Computed values

Crystal & Space group & Method & Magnetization M [μB per atom] \\
\hline
hexagonal TaMoAs₂ & P6̄m2 & DFT (r2SCAN) & 0.00 \\
orthorhombic EuHgGeSe₄ & Ama2 & r2SCAN+rVV10 & 0.00 \\